crystal & space group & theory & density [g/cm³] & energy above competing phases [meV/atom] & cohesive energy [eV/atom] & states at Fermi level [per eV per atom] \\
\hline
cubic Os1 Ta2 Tc1 & Fm-3m & r²SCAN & 16.98 & 11 & 8.06 & 0.52 \\